We ran r²SCAN on BiCaO₅V (P2₁/c) and found that its O 2p PDOS per atom integrated over occupied states is 5.0 and its O 2p-band center vs. VBM (occupied states) is -2.03 eV.

We ran r2SCAN+U+rVV10 on NaFe₂(SO₃)₂(OH)·H₂O (P-1) and found that its Fe 3d PDOS per atom integrated over occupied states is 6.2, its Fe 3d-band center vs. VBM (occupied states) is -3.41 eV, its H 1s PDOS per atom integrated over occupied states is 0.3, its H 1s-band center vs. VBM (occupied states) is -8.66 eV, its S 3p PDOS per atom integrated over occupied states is 2.1 and its S 3p-band center vs. VBM (occupied states) is -6.65 eV.

When Be₂F₈LiNa₃ (P2₁/c) is calculated with r²SCAN, the F 2p PDOS per atom integrated over occupied states is 5.7 and the F 2p-band center vs. VBM (occupied states) is -1.35 eV.

We ran r2SCAN+rVV10 on CaSn₃Te₄ (Cmmm) and found that its Sn 5s PDOS per atom integrated over occupied states is 1.9, its Sn 5s-band center vs. VBM (occupied states) is -6.53 eV, its Sn 5p PDOS per atom integrated over occupied states is 1.9, its Te 5s PDOS per atom integrated over occupied states is 1.8, its Te 5s-band center vs. VBM (occupied states) is -11.69 eV and its Te 5p PDOS per atom integrated over occupied states is 4.6.